Calculated properties

The (113) surface plane of tetragonal LaCu4P3 (space group P4/nmm, No. 129) was studied in DFT-r2SCAN, where its E_surf equals 0.9 J m⁻².

Within r2SCAN+rVV10, the (132) surface plane of tetragonal Na2HgSiTe4 (space group I-4, No. 82) (remark: perhaps lowered by a distortion) is found to have an E_surf of 0.3 J m⁻².

The (210) surface of Zr4Ni2N (space group Fd-3m) (no spin) was studied in DFT-r2SCAN, where its E_surf equals 2.2 J m⁻².

Within DFT-r2SCAN, the (101) surface of Sc3AgZn2 (space group P4/mmm) (ending in ScZn over ScAg) is found to have an E_surf of 1.6 J m⁻².